Sr4AgSn3 (space group Pmm2, no. 25) | DFT (r2SCAN) | magnetisation 0.030 T | spin polarisation at Fermi level -8 %
TlHClBr (space group Cm, no. 8), (010)-oriented surface, 7.5 Å film | DFT-PBEsol | surface ionization energy 6.11 eV